Computed values

| Formula | Space group | Theory | Formation energy from the elements [eV/atom] |
|---|---|---|---|
| YPd2Al3 | P6/mmm | RPA@r2SCAN | -0.9 |
| BaB4S7 | Pmn21 | r2SCAN+rVV10 | -0.9 |
| C2H6Zn | P21/c | r2SCAN+rVV10 | -0.1 |
| NaCr2Cl6 | C2/m | r2SCAN+U | -1.5 |